Calculated properties

PET-OMat-S (machine-learned potential) run on orthorhombic CsCuCdS2 (No. 67) (remark: without LO-TO splitting) finished: highest optical phonon frequency at Γ = 382 cm-1
r2SCAN run on A15 V3Sb (Pm-3n), (100) surface, ending in half a plane of V over V2Sb finished: direction-averaged surface stress (tensile positive) = 2.5 N/m
r2SCAN+U run on Mg2CoV2O8 (Cmce) finished: effective hole mass parallel to a = 2.0 m_e, effective mass of holes in the c direction = 3.3 m_e
r2SCAN run on rhombohedral SrCuZn2 (No. 160) finished: interband ε2 at 3 eV = 3.3, interband ε2 at 5 eV = 4.6
r2SCAN+SOC run on monoclinic Cu2ZrSe2S (No. 12) (remark: The undoped crystal's own electrons and holes change the coefficient by 10 μV/K or more up to 10¹⁸ per cm³ at 600 K and up to 10¹⁹ at 900 K, and the second set's often at heavier doping and lower temperature too. Those values hang on the gap, and on giving electrons and holes the same relaxation time. r2SCAN usually makes a gap too narrow) finished: intrinsic thermopower along the most conductive direction at 300 K = 231 μV/K, intrinsic thermopower along the most conductive direction at 600 K = -22 μV/K, intrinsic thermopower along the most conductive direction at 900 K = -67 μV/K, intrinsic S at T = 300 K along the principal axis with the second-largest σ = -257 μV/K, intrinsic S at T = 600 K along the principal axis with the second-largest σ = -208 μV/K, intrinsic S at T = 900 K along the principal axis with the second-largest σ = -121 μV/K
r2SCAN run on cubic FeSn2 (No. 225) finished: density of states at the Fermi level with spin-orbit coupling = 0.49 per eV per atom
r2SCAN+SOC run on Ti2NbSi6 (C222), As substituting for Si (14-fold site), 1 in 24 finished: DOS near EF (about ±0.4 eV) = 0.287 states/eV per atom
r2SCAN, from the Fermi surface run on tetragonal Au4Cd3Zn (No. 123) finished: direction-averaged plasma frequency = 8.35 eV
r2SCAN run on monoclinic Sr2Ca3Au4 (No. 14) finished: mean atoms-in-molecules (AIM) charge on Sr = 1.35 e, mean atoms-in-molecules (AIM) charge on Ca = 1.35 e, mean atoms-in-molecules (AIM) charge on Au = -1.69 e
SG4 run on hexagonal Mg4Pt2InAl (No. 187) finished: DOS near EF (about ±0.2 eV) = 0.315 states/eV per atom
r2SCAN+rVV10 run on AgZr4InC2 (P-6m2) finished: atomic volume = 18 A^3/atom
r2SCAN with HSE06 band edges run on monoclinic CuNbO3 (No. 14), Mg atom occupying a Cu lattice site (remark: further charges may be stable) finished: donor ionization energy (+/0) = 0.01 eV